DFT results

With the Bethe-Salpeter equation (on r2SCAN's bands), we obtain for Ga2CuF7 (space group C2/c, No. 15) a BSE binding energy of the lowest singlet exciton of 1.311 eV, an energy of the first bright exciton relative to the lowest singlet exciton of 1099 meV, an energy of the first non-dark singlet exciton relative to the lowest singlet of 859 meV, a total oscillator strength density of the lowest-lying bright exciton of 0.27 per nm³, a polarization-maximized oscillator strength of the lowest bright excitonic transition of 0.8 per nm³ and a singlet–triplet energy gap ΔEST of 732.2 meV.